Calculations on BaSr$_{2}$S$_{3}$ (P$\bar{3}$m1) with DFT (r2SCAN) yield a lowest Γ-point phonon frequency excluding acoustic modes (imaginary reported as negative) of 74.71 cm-1, an average linear CTE at 300 K of 12.74 ppm/°C, a linear thermal expansion coefficient perpendicular to the c axis at 300 K of 12.73 ppm/°C, a linear thermal expansivity along c at 300 K of 12.76 ppm/°C, a macroscopic Grüneisen parameter at 300 K of 1.407 and a molar heat capacity at constant pressure and 300 K of 144.90 J/(mol K).

Calculations on Al2SbBi (I-42d) with DFT-PBEsol yield a lowest Γ-point phonon frequency excluding acoustic modes (imaginary reported as negative) of 46.05 cm-1, an average linear CTE at 300 K of 3.634 ppm/°C, a macroscopic Grüneisen parameter at 300 K of 0.422, a molar heat capacity at constant pressure and 300 K of 92.16 J/(mol K) and an entropy (298.15 K) of 145.56 J/(mol K).